## Ga2Sb4O9 (space group P-421c)
r²SCAN+rVV10 results
unit cell volume: 397.8 Å³
number of formula units Z: 2
volume per atom: 13.26 Å³

## BeWN2 (space group R3m)
B3LYP results
unit cell volume (hexagonal axes, Z = 3): 108.1 Å³

## ordered Ge<sub>0.25</sub>Si<sub>0.75</sub>C (space group P3m1)
DFT-PBE results
unit cell volume: 87.27 Å³
number of atoms in the cell: 8

## MnFe3PtNi3 (space group P-4m2)
PET-OMat-S (machine-learned potential) results
volume of the unit cell: 89.40 Å³
number of formula units Z: 1